Computed values

Zr5Ga3 in P63/mcm, no. 193; r²SCAN; net moment per formula unit 1.19 μB